Calculated properties

At the r2SCAN level, TaPt6Zn in Fm-3m shows a cell volume V (Z = 4) of 485.8 Å³.
At the AM05 level, AgCu$_{2}$Sn$_{2}$ in P$\bar{6}$m2, No. 187 shows a cell volume V of 94.66 Å³ and a number of formula units Z of 1.
According to r²SCAN+U, GaV$_{2}$O$_{6}$ in P4$_{2}$nm, No. 102 has a cell volume V of 176.0 Å³ and a number of formula units Z of 2.
According to HSE06, IrCuS$_{4}$ in Cmmm, No. 65 (remark: doubtful: it relaxed to a cell whose proportions differ from the given one's by over 8%) has a cell volume V of 226.6 Å³ and a number of atoms in the cell of 12.
According to r2SCAN, CaYMg$_{2}$ in P4/mmm, No. 123 has a cell volume V of 117.7 Å³ and a number of formula units Z of 1.
At the LDA level, TiRh$_{2}$Cu in P4/mmm, No. 123 shows a cell volume V (Z = 1) of 51.69 Å³ and a volume per atom of 12.92 Å³.
According to PET-OMat-S+D3(BJ) (machine-learned potential), SnSe2 in P42/mnm has a cell volume V (Z = 2) of 166.1 Å³.
According to r²SCAN+rVV10, LiScCrF6 in P2/c has a cell volume V of 203.9 Å³ and a number of formula units Z of 2.
According to PET-OMat-S (machine-learned potential), ZrN in P$\bar{6}$2m, No. 189 has a cell volume V (6 atoms) of 79.34 Å³.
According to PBEsol, FrCsMnF5 in Pmmm has a cell volume V (Z = 1) of 173.8 Å³.
According to r2SCAN, L12 TiRh$_{3}$ has a cell volume V (4 atoms) of 55.77 Å³.
At the PBEsol level, La$_{4}$ZrPb$_{3}$O$_{4}$ in I4mm, No. 107 shows a cell volume V of 566.7 Å³ and a number of atoms in the cell of 24.
According to r2SCAN, Li$_{2}$SrNiH$_{8}$ in P$\bar{3}$m1, No. 164 has a cell volume V (Z = 1) of 111.5 Å³.
According to PBEsol, Mg$_{2}$TiSnO$_{6}$ in R3, No. 146 has a cell volume V (hexagonal axes, Z = 3) of 323.3 Å³.
At the r2SCAN level, Sc$_{2}$CoAs in Amm2, No. 38 shows a cell volume V of 138.6 Å³ and a number of formula units Z of 2.
At the HSE06 level, SrIr$_{2}$Ge$_{2}$ in Fmmm, No. 69 shows a cell volume V (Z = 4) of 377.5 Å³.
According to r2SCAN, Ca$_{2}$La$_{3}$Mg$_{2}$ in Cmmm, No. 65 has a cell volume V (14 atoms) of 494.2 Å³.
According to r2SCAN, BiTe in Fm$\bar{3}$m, No. 225 has a cell volume V (8 atoms) of 270.6 Å³.
At the r2SCAN level, CaZn$_{2}$P$_{2}$ in P$\bar{3}$m1, No. 164 shows a cell volume V of 95.00 Å³, a number of formula units Z of 1 and a volume per atom of 19.00 Å³.
At the PET-MAD-S 1.6 (machine-learned potential) level, ZrTa$_{2}$C$_{2}$ in Immm, No. 71 shows a cell volume V of 139.3 Å³, a number of atoms in the cell of 10 and a volume per atom of 13.93 Å³.
At the SevenNet-l3i5 (machine-learned potential) level, LiYbAg$_{2}$Sb$_{2}$ in P$\bar{3}$m1, No. 164 shows a cell volume V of 138.6 Å³, a number of formula units Z of 1 and a volume per atom of 23.10 Å³.
At the r²SCAN+rVV10 level, Au$_{6}$AlP$_{3}$ in P$\bar{4}$m2, No. 115 shows a cell volume V of 200.3 Å³, a number of atoms in the cell of 10 and a volume per atom of 20.03 Å³.
According to r²SCAN+rVV10, ZnTiSb2O6 in I-42d has a cell volume V of 1205 Å³, a number of atoms in the cell of 80 and a volume per atom of 15.06 Å³.
According to MACE-MPA-0 (machine-learned potential), Hf$_{2}$B in R$\bar{3}$m, No. 166 has a cell volume V (hexagonal axes, 18 atoms) of 292.5 Å³ and a volume per atom of 16.25 Å³.